Computed values

We ran r²SCAN on NaSr3OsO6 (R-3c) and found that its valence-band hole effective mass within the ab plane is 8.1 m_e and its m_h* along c is 9.9 m_e.
When C3H8N2S2 (P21/c) is calculated with r2SCAN+rVV10, the formation energy relative to the convex hull is 107 meV per atom, the E_coh is 4.01 eV atom⁻¹ and the density is 1.52 g cm⁻³.
We ran r2SCAN+rVV10 with HSE06 band edges on Sb vacancy in Sb4Se3S3 (Pmc21) (site 2b at 0.5 0.42 0.94, in the growth that favours it most) (remark: further charges may be stable) and found that its charge-state +1 formation energy (E_F at the VB maximum) is 0.38 eV, its charge-state 0 formation energy (E_F at the VB maximum) is 1.56 eV, its charge-state -1 formation energy (E_F at the VB maximum) is 1.96 eV, its charge-state -2 formation energy (E_F at the VB maximum) is 2.77 eV and its charge-state -3 formation energy (E_F at the VB maximum) is 2.85 eV.
We ran r²SCAN on zirconium aluminum germanide (Zr2AlGe) (P21/m) and found that its volume is 19 A^3/atom.
When CdSiF6 (Fm-3m) is calculated with LDA, the frequency of the lowest Γ-point optical mode (negative values denote imaginary frequencies) is -79.14 cm^-1.
We ran CHGNet 0.3.0 (machine-learned potential) on HfPdAg intermetallic (I4mm) (+1% strain applied along the [110] axis) and found that its strain energy per atom is 0.521 meV per atom and its uniaxial stress (tension positive) is 0.834 GPa.
We ran r2SCAN+rVV10 shifted to the HSE06 gap on Cu2As4S3Cl2 (P21/m) and found that its calculated absorption onset relative to the band gap is 0.20 eV, its direct absorption onset at α = 10 μm⁻¹ is 3.08 eV, its optical absorption coefficient for vertical transitions at a wavelength of 589 nm is 0.00 per μm and its ideal solar cell efficiency for a 0.5 μm thick absorber with direct absorption only is 7.0 %.
When MgZr2Ni9 intermetallic (P4/mmm) is calculated with r²SCAN, the elastic constant C11 is 259 GPa, the elastic constant C12 is 132 GPa, the elastic constant C13 is 132 GPa, the elastic constant C33 is 249 GPa, the elastic constant C44 is 108 GPa and the elastic constant C66 is 106 GPa.